Calculated properties

Task: estimate the r²SCAN result for CuCdGaS$_3$ in Cm, no. 8.
Answer: cell volume V 248.4 Å³, number of formula units Z 2 and volume per atom 20.70 Å³

Task: estimate the SevenNet-l3i5 (machine-learned potential) result for LaNi$_2$Mg in R-3m, no. 166.
Answer: cell volume V (hexagonal axes) 234.8 Å³ and number of atoms in the cell 12